Calculated properties

Compound & Space group & Method & Remark & Total magnetic moment [μB per formula unit] \\
\hline
Ga$_{12}$Al$_{4}$P$_{15}$N & No. 160 & r2SCANh & - & 0.00 \\
Na$_{2}$MnRuO$_{4}$ & No. 10 & r2SCAN+U & the magnetic order is undecided & 0.00 \\
CoPt$_{2}$Cu & No. 47 & DFT (r2SCAN) & - & 2.71 \\
CaFe2TeF4 & R-3m & r2SCAN+U & - & 0.00 \\
Ni$_{4}$B$_{9}$N$_{9}$Br$_{8}$ & No. 156 & r2SCAN+rVV10 & the magnetic order is undecided & 8.00 \\
Ca$_{5}$P$_{8}$ & No. 12 & hybrid DFT (HSE06) & - & 0.00 \\
GaCr2O6 & P42/mnm & r2SCAN+U & - & 3.00 \\
FeVSb$_{2}$O$_{8}$ & No. 44 & r2SCAN+U & - & 3.0 \\